DFT (r2SCAN) run on a-Sm0.9Nb0.1O1.6/4H-SiC interface (remark: a learned potential made the glass) finished: ρ (insulator) = 6.79 g/cm³, ε_inf (insulator) = 4.02
DFT (r2SCAN) run on a-Ta0.7B0.3O2.2/4H-SiC interface (remark: a learned potential made the glass) finished: ρ (insulator) = 5.853 g/cm³, ε_inf (insulator) = 3.497